Simulation summary

triclinic LiMoO2 (space group P-1, triclinic), temperature: 900, bands: hse06, carriers: electrons, doping: 19 by AMSET without the carriers' screening of phonons (r²SCAN's bands fitted to HSE06's, with spin-orbit coupling) => AMSET-calculated electron mobility μ_e at 900 K 2 cm² V⁻¹ s⁻¹, AMSET electron mobility along the second-best axis at 900 K 1 cm² V⁻¹ s⁻¹, ratio of POP to total scattering rate for electrons in the pristine crystal at T = 900 K 93 %, 1/τ_POP (electrons, pure crystal, 900 K) 431.3 per ps, AMSET-calculated mobility at 900 K for an electron concentration of 10¹⁹ cm⁻³ 2 cm² V⁻¹ s⁻¹, electrical conductivity at an electron concentration of 10¹⁹ cm⁻³ and 900 K (AMSET) 4 S/cm
Tl2CdSnTe4 (space group I-42m), temperature: 900, carriers: electrons, doping: 19 by AMSET, without screening, in r²SCAN with spin-orbit coupling => AMSET-calculated electron mobility μ_e at 900 K 17 cm² V⁻¹ s⁻¹, n-type Seebeck coefficient S (10¹⁹ cm⁻³, 900 K, AMSET) -403 uV/K, AMSET power factor at 900 K and optimal electron doping 11.9 μW/(cm K²)
Ag3Sn2Ge3P6 (space group I-43m), temperature: 900, bands: hse06, carriers: electrons, doping: 19 by AMSET without the carriers' screening of phonons (r²SCAN's bands fitted to HSE06's, with spin-orbit coupling) => AMSET-calculated electron mobility μ_e at 900 K 153 cm² V⁻¹ s⁻¹, AMSET electron mobility along the second-best axis at 900 K 153 cm² V⁻¹ s⁻¹, ratio of POP to total scattering rate for electrons in the pristine crystal at T = 900 K 89 %, 1/τ_POP (electrons, pure crystal, 900 K) 24.0 per ps, AMSET-calculated mobility at 900 K for an electron concentration of 10¹⁹ cm⁻³ 131 cm² V⁻¹ s⁻¹, electrical conductivity at an electron concentration of 10¹⁹ cm⁻³ and 900 K (AMSET) 447 S/cm
rhombohedral Mg4ZnSe5 (space group R3m, rhombohedral) by AMSET without the carriers' screening of phonons (r²SCAN's bands fitted to HSE06's, with spin-orbit coupling) => AMSET-calculated electron mobility μ_e at 900 K 34 cm² V⁻¹ s⁻¹, AMSET power factor at 900 K and optimal electron doping 2.9 μW/(cm K²), n-type Seebeck coefficient S (10¹⁹ cm⁻³, 900 K, AMSET) -234 uV/K, peak dimensionless figure of merit for electron carriers at 900 K with an assumed phonon thermal conductivity κ_ph 0.22, AMSET electron mobility along the second-best axis at 900 K 42 cm² V⁻¹ s⁻¹, 1/τ_POP (electrons, pure crystal, 900 K) 204.8 per ps